DFT results

Within r2SCAN, ZnGeP2 in C2 is found to have a cell volume V of 158.9 Å³ and a number of formula units Z of 2.